Calculated properties

formula & symmetry & method & volume per atom [Å³/atom] \\
\hline
KTiO2(OH)·H2O & P1 & DFT-HSE06 & 12.6 \\
CaSn2Sb2 & Cmcm & r²SCAN+rVV10 & 28.1 \\